DFT results

Task: estimate the r²SCAN+rVV10 with HSE06 band edges result for a trirutile MgTa2O6(100)/tetragonal SnO2(100) junction.
Answer: hole barrier from MgTa2O6 into SnO2 0.0347 eV and electron barrier from SnO2 into MgTa2O6 1.63 eV

Task: estimate the r²SCAN+rVV10 with dielectric-dependent hybrid r²SCAN band edges result for I-42d AgGaSe2(110) on I-42d MgSiAs2(110) (remark: not checked against measurements).
Answer: hole barrier from AgGaSe2 into MgSiAs2 -0.24 eV and electron barrier from MgSiAs2 into AgGaSe2 -0.61 eV

Task: estimate the r²SCAN+rVV10 with HSE06 band edges result for Fm-3m CaO(100) on P21/m Zn3Mo2O9(10-2), fit 2.
Answer: hole barrier from CaO into Zn3Mo2O9 0.801 eV and electron barrier from Zn3Mo2O9 into CaO 1.71 eV

Q: What does r²SCAN+rVV10 with HSE06 band edges give for an orthorhombic RuSb2(110)/rhombohedral RbHoSe2(10-14) junction (remark: 4f levels left out)?
A: The hole barrier from RuSb2 into RbHoSe2 is 0.78 eV and the electron barrier from RbHoSe2 into RuSb2 is -1.26 eV.

Q: What does r²SCAN+rVV10 with HSE06 band edges give for a tetragonal BaCu2O2(001)/orthorhombic Sb2S3(100) junction?
A: The hole barrier from BaCu2O2 into Sb2S3 is 0.784 eV and the electron barrier from Sb2S3 into BaCu2O2 is 1.58 eV.

Q: What does r²SCAN+rVV10 with HSE06 band edges give for a tetragonal CuAlS2(103)/tetragonal CuBSe2(103) junction (remark: not checked against measurements)?
A: The hole barrier from CuAlS2 into CuBSe2 is -0.90 eV and the electron barrier from CuBSe2 into CuAlS2 is -0.11 eV.

Q: What does r²SCAN+rVV10 with HSE06 band edges give for a tetragonal InGaP2(112) [zincblende (110)]/cubic Cu3TaS4(110) junction?
A: The hole barrier from InGaP2 into Cu3TaS4 is 0.423 eV and the electron barrier from Cu3TaS4 into InGaP2 is -0.643 eV.

Q: What does r²SCAN+rVV10 with HSE06 band edges give for Ia-3 Sc2O3(100) on P4/mmm K2PdCl4(001)?
A: The hole barrier from Sc2O3 into K2PdCl4 is 0.37 eV and the electron barrier from K2PdCl4 into Sc2O3 is 3.01 eV.

Q: What does r²SCAN+rVV10 with HSE06 band edges give for a perovskite LaRhO3(001)/cubic PbTe(110) junction?
A: The hole barrier from LaRhO3 into PbTe is -1.17 eV.

Task: estimate the r²SCAN+rVV10 with HSE06 band edges result for a trigonal HfS2(0001)/orthorhombic CaSc2O4(100) junction.
Answer: hole barrier from HfS2 into CaSc2O4 -0.91 eV and electron barrier from CaSc2O4 into HfS2 -4.26 eV

Task: estimate the r²SCAN+rVV10 with HSE06 band edges result for a tetragonal SrWO4(101)/cubic HfO2(110) junction.
Answer: hole barrier from SrWO4 into HfO2 -1.17 eV and electron barrier from HfO2 into SrWO4 -0.66 eV

Task: estimate the r²SCAN+rVV10 with HSE06 band edges result for a tetragonal Si3Ge(110) [diamond structure (100)]/orthorhombic Ba3P4(010) junction.
Answer: hole barrier from Si3Ge into Ba3P4 0.46 eV and electron barrier from Ba3P4 into Si3Ge 0.22 eV

Q: What does r²SCAN+rVV10 with HSE06 band edges give for F-43m CdSe(110) on F-43m BeS(110)?
A: The hole barrier from CdSe into BeS is 0.732 eV and the electron barrier from BeS into CdSe is -1.96 eV.

Task: estimate the r²SCAN+rVV10 with HSE06 band edges result for a hexagonal Si3N4(10-10)/perovskite YCrO3(001) junction.
Answer: hole barrier from Si3N4 into YCrO3 1.41 eV and electron barrier from YCrO3 into Si3N4 2.77 eV

Task: estimate the r²SCAN+rVV10 with HSE06 band edges result for an orthorhombic SrHfO3(101)/tetragonal ZnGa2Se4(001) junction.
Answer: hole barrier from SrHfO3 into ZnGa2Se4 -2.30 eV and electron barrier from ZnGa2Se4 into SrHfO3 1.02 eV

Task: estimate the r²SCAN+rVV10 with dielectric-dependent hybrid r²SCAN band edges result for a cubic Ge(110)/tetragonal ZnSnAs2(110) junction (remark: not checked against measurements).
Answer: hole barrier from Ge into ZnSnAs2 0.38 eV and electron barrier from ZnSnAs2 into Ge 0.36 eV